Simulation summary

Within r²SCAN with HSE06 band edges, La incorporated on the Ti sublattice (La_Ti) in cubic strontium titanium trioxide in Pm-3m (in the growth regime where the defect forms most readily) (remark: The perfect crystal gains by a distortion that a defect or a carrier set off in another calculation, so it is probably unstable at 0 K, and these numbers are for the undistorted form) is found to have a ΔH_f (E_F = E_VBM + E_g/2) of 3.07 eV.
BaMg4AgIn2 in R-3m was studied in DFT-r2SCAN, where its interband contribution to ε_2 at 0.5 eV equals 39, its interband contribution to ε_2 at 0.75 eV equals 33, its interband contribution to ε_2 at 1 eV equals 35, its interband contribution to ε_2 at 1.25 eV equals 35, its interband contribution to ε_2 at 1.5 eV equals 39 and its interband contribution to ε_2 at 2 eV equals 36.